Simulation summary

formula  space group  case  theory  remark  ΔHf (EF = E_VBM + Eg/2) [eV]
monoclinic ZnInGeAs3  No. 8  Al dopant on a Ge site (Al_Ge), in the growth regime where the defect forms most readily  r2SCAN+rVV10 with HSE06 band edges  -  0.04
β-GeS2  P21/c  Ge vacancy, site 4e at 0.34 0.5 0.7, in the growth that favours it most  r2SCAN+rVV10 with HSE06 band edges  further charges may be stable  2.07
rhombohedral Bi3SbTe6  No. 166  N dopant on a Te site (N_Te), 6c site (0, 0, 0.21), most favorable growth conditions for this defect  r2SCAN+rVV10 with HSE06 band edges  -  3.22
tetragonal MgGa2SiN4  No. 121  vacant Mg site (Va_Mg), in the growth regime where the defect forms most readily  r2SCAN with HSE06 band edges  further charges may be stable  4.17
pseudocubic Si3P4  No. 215  S dopant on a P site (S_P), in the growth regime where the defect forms most readily  r2SCAN with HSE06 band edges  further charges may be stable  0.63
hexagonal Ba3MgSb2O9  No. 194  Al dopant on a Mg site (Al_Mg), in the growth regime where the defect forms most readily  r2SCAN with HSE06 band edges  -  -0.13
orthorhombic Sc2TeS2  No. 71  antisite S on the Te sublattice (S_Te), in the growth regime where the defect forms most readily  r2SCAN+rVV10 with HSE06 band edges  -  0.38
cubic CdZn3S4  No. 215  F dopant on a S site (F_S), in the growth regime where the defect forms most readily  r2SCAN with HSE06 band edges  further charges may be stable  0.78
orthorhombic Ge4Se9  No. 29  N dopant on a Se site (N_Se), Wyckoff 4a (0.18, 0.54, 0.81), at the chemical potential limit that most favors the defect  r2SCAN+rVV10 with HSE06 band edges  further charges may be stable  2.76
cubic Sr2CoTaO6  No. 225  vacant O site (Va_O), in the growth regime where the defect forms most readily  r2SCAN with HSE06 band edges  further charges may be stable  1.21
La2O2(O2)  C2/m  interstitial H, in equilibrium with the phases into which the crystal would decompose  r2SCAN with HSE06 band edges  -  0.28
SiAs4Se8  F-43m  Si vacancy, in the growth that favours it most  r2SCAN+rVV10 with HSE06 band edges  -  0.06